First-principles data

## La3GeN (P4/mbm)
r2SCAN+rVV10 results
average imaginary part of the interband relative permittivity (800–2500 nm): 19